Calculated properties

CuBS2 (space group I-42d), S on B's site, in the growth that favours it most by r2SCAN with HSE06 band edges => formation energy E_f of the defect with charge -1 for a Fermi level at the top of the valence band 5.35 eV, formation energy E_f of the defect with charge -2 for a Fermi level at the top of the valence band 7.38 eV, formation energy E_f of the defect with charge -3 for a Fermi level at the top of the valence band 9.91 eV
TiS2 (space group R-3m, no. 166), substitutional Cl impurity at the S site (Cl_S), growth conditions giving the lowest defect formation energy by r2SCAN+rVV10 with HSE06 band edges => formation energy E_f of the defect with charge +1 for a Fermi level at the top of the valence band -0.20 eV, formation energy E_f of the defect with charge 0 for a Fermi level at the top of the valence band 0.45 eV
Cu2MgSiSe3S (space group Cm, no. 8), substitutional P impurity at the Si site (P_Si), growth conditions giving the lowest defect formation energy by r2SCAN with HSE06 band edges => formation energy E_f of the defect with charge +1 for a Fermi level at the top of the valence band 0.95 eV, formation energy E_f of the defect with charge 0 for a Fermi level at the top of the valence band 2.19 eV, formation energy E_f of the defect with charge -1 for a Fermi level at the top of the valence band 3.74 eV, formation energy E_f of the defect with charge -2 for a Fermi level at the top of the valence band 6.16 eV, formation energy E_f of the defect with charge -3 for a Fermi level at the top of the valence band 9.03 eV
InAl2As3 (space group Cc, no. 9), Al self-interstitial (Al_i), growth conditions giving the lowest defect formation energy by r2SCAN+rVV10 with HSE06 band edges (remark: further charges may be stable) => formation energy E_f of the defect with charge +3 for a Fermi level at the top of the valence band 0.66 eV, formation energy E_f of the defect with charge +2 for a Fermi level at the top of the valence band 1.52 eV, formation energy E_f of the defect with charge +1 for a Fermi level at the top of the valence band 2.73 eV, formation energy E_f of the defect with charge 0 for a Fermi level at the top of the valence band 4.75 eV